DFT results

HSE06 run on Ta2NbGe2 in P4/mbm, No. 127 finished: DOS within ~0.2 eV of EF = 0.423 states/eV per atom
r2SCAN run on YVN2 in R-3m, No. 166 finished: DOS within ~0.2 eV of EF = 0.506 states/eV per atom, ⟨vF⟩ = 2.828 10⁵ m/s, Drude plasma energy ħω_p averaged over directions = 3.348 eV, ħω_p,ab = 3.560 eV, Drude ħω_p (c-axis component) = 2.877 eV, bulk resistivity × MFP, directional mean = 14.13 10⁻¹⁶ Ω m²
mTASK run on MgMoRuIr in F-43m, No. 216, with the lattice vectors of MgTaRuIr finished: DOS within ~0.2 eV of EF = 0.855 states/eV per atom, ⟨vF⟩ = 2.097 10⁵ m/s, degree of spin polarisation around EF = 79.15 %, largest on-site spin moment = 0.769 Bohr magnetons
rev-vdW-DF2 run on CuTlTe2 in I-42d, No. 122, (001)-plane biaxial strain: -1.5%, cell clamped out of plane finished: DOS within ~0.2 eV of EF = 0.113 states/eV per atom
HSE06 run on rock-salt ScS in Fm-3m, +3.6% uniaxial strain along [110], other dimensions held finished: DOS within ~0.2 eV of EF = 0.435 states/eV per atom, ⟨vF⟩ = 8.635 10⁵ m/s, E_strain = 12.25 meV atom⁻¹, applied uniaxial stress (σ > 0 for tension) = 5.846 GPa
PBEsol run on Ca2AgZn3 in R-3m, No. 166 finished: DOS within ~0.2 eV of EF = 0.515 states/eV per atom, Drude plasma energy ħω_p averaged over directions = 5.675 eV, ħω_p,ab = 5.922 eV, Drude ħω_p (c-axis component) = 5.147 eV, bulk resistivity × MFP, directional mean = 11.89 10⁻¹⁶ Ω m², (ρλ)_ab = 10.74 10⁻¹⁶ Ω m²
r2SCAN run on MgScCu4 in F-43m, No. 216 finished: DOS within ~0.2 eV of EF = 0.488 states/eV per atom, Drude plasma energy ħω_p averaged over directions = 4.830 eV, bulk resistivity × MFP, directional mean = 11.76 10⁻¹⁶ Ω m²
AM05 run on Mn2CoZn(110) surface in F-43m, No. 216, 6.0 Å slab (remark: doubtful) finished: DOS within ~0.2 eV of EF = 1.313 states/eV per atom, degree of spin polarisation around EF = 0.37 %, largest on-site spin moment = 3.472 Bohr magnetons
PBEsol run on YPd2Sb in Fm-3m, No. 225 finished: DOS within ~0.2 eV of EF = 0.304 states/eV per atom, ⟨vF⟩ = 5.665 10⁵ m/s, C11 = 113.4 GPa, C12 = 125.6 GPa, C44 = 42.28 GPa
SG4 run on niggliite (PtSn), (0001)-plane biaxial strain: +1.5%, cell clamped out of plane finished: DOS within ~0.2 eV of EF = 0.375 states/eV per atom, ⟨vF⟩ = 9.709 10⁵ m/s, E_strain = 9.172 meV atom⁻¹, mean biaxial stress (tension positive) = 4.587 GPa
PBEsol run on Au4In3Sb3 in P3m1, No. 156, biaxial ε∥ = +2%, (0001) plane finished: DOS within ~0.2 eV of EF = 0.376 states/eV per atom, E_strain = 5.614 meV atom⁻¹, mean biaxial stress (tension positive) = 1.918 GPa
v2-sregTM run on Ti2InN MAX phase finished: DOS within ~0.2 eV of EF = 0.550 states/eV per atom
r2SCAN+SOC run on IrRh2In4 in R-3m finished: DOS within ~0.2 eV of EF = 0.498 states/eV per atom
v2-sregTM run on ZrTiPt2Si2 in Pmc21, (010) surface, 7.4 Å film finished: DOS within ~0.2 eV of EF = 0.835 states/eV per atom
LDA run on V4GaGe in P4/mmm, No. 123 finished: DOS within ~0.2 eV of EF = 0.794 states/eV per atom
PBEsol run on TaMoFe4 in P-3m1, (10-10) surface, 8.1 Å film finished: DOS within ~0.2 eV of EF = 1.389 states/eV per atom, degree of spin polarisation around EF = -9.37 %, largest on-site spin moment = 2.225 Bohr magnetons
HSE06 run on TaWIr6 in P-6m2, No. 187 finished: DOS within ~0.2 eV of EF = 0.341 states/eV per atom
WC run on Li2AuCu3 in P4/mmm, No. 123 finished: DOS within ~0.2 eV of EF = 0.302 states/eV per atom
r2SCAN run on MgNi5Sn in P4/mmm, No. 123 finished: DOS within ~0.2 eV of EF = 1.050 states/eV per atom
r2SCAN run on Ga3AlPSb3 in R3m, No. 160, biaxial ε∥ = +1%, (0001) plane finished: DOS within ~0.2 eV of EF = 0.034 states/eV per atom, E_strain = 2.042 meV atom⁻¹, mean biaxial stress (tension positive) = 1.256 GPa
r2SCAN+rVV10 run on Co2FeZn in P4/mmm, No. 123 finished: DOS within ~0.2 eV of EF = 0.498 states/eV per atom, ⟨vF⟩ = 3.911 10⁵ m/s, degree of spin polarisation around EF = -47.99 %, largest on-site spin moment = 2.989 Bohr magnetons
r2SCAN-L run on La2Ni3Si in P-6m2, No. 187 finished: DOS within ~0.2 eV of EF = 0.679 states/eV per atom
WC run on Sc5PtNi4 in P4/mmm, No. 123 finished: DOS within ~0.2 eV of EF = 0.712 states/eV per atom
GFN1-xTB (tight binding) run on 1T-titanium disulfide (remark: doubtful: it relaxed to a cell whose proportions differ from the given one's by over 8%) finished: DOS within ~0.2 eV of EF = 1.669 states/eV per atom, ⟨vF⟩ = 0.491 10⁵ m/s
HSE06 run on BaPbNCl in Pmm2, No. 25, under 4.5 GPa finished: DOS within ~0.2 eV of EF = 0.173 states/eV per atom, ⟨vF⟩ = 3.860 10⁵ m/s
TM run on ordered Zr0.5Hf0.5Ru in Fm-3m, No. 225, with the lattice vectors of ZrNbRu2 finished: DOS within ~0.2 eV of EF = 0.203 states/eV per atom, ⟨vF⟩ = 5.121 10⁵ m/s
PBEsol run on Cs2TaBr4I2 in I4/mmm, No. 139 (remark: doubtful: a missing or small moment may come from starting with too little spin, or none) finished: DOS within ~0.2 eV of EF = 0.974 states/eV per atom
r2SCAN+SOC run on manganese aluminum in Pm-3m, No. 221, biaxial ε∥ = -1.6%, (110) plane finished: DOS within ~0.2 eV of EF = 0.531 states/eV per atom, largest on-site spin moment = 3.269 Bohr magnetons, maximum magnitude of the site-projected orbital moment = 0.012 Bohr magnetons [measured: unstrained MnAl (τ, P4/mmm): ordered moment = 1.94 μB (for Mn)]
HSE06 run on HfTiW2Si2 in Amm2, No. 38 finished: DOS within ~0.2 eV of EF = 0.344 states/eV per atom
r2SCAN+SOC run on Hf3Zr3GeSi2 in P-62m, No. 189, biaxial ε∥ = +1%, (11-20) plane finished: DOS within ~0.2 eV of EF = 0.517 states/eV per atom
LDA run on TiIrRhPt in Pmmm, No. 47, ε_[100] = +3%, uniaxial finished: DOS within ~0.2 eV of EF = 0.551 states/eV per atom, ⟨vF⟩ = 4.922 10⁵ m/s
r2SCAN run on tungsten digermanide(100) surface in Pnma, No. 62, 6.4 Å slab finished: DOS within ~0.2 eV of EF = 0.626 states/eV per atom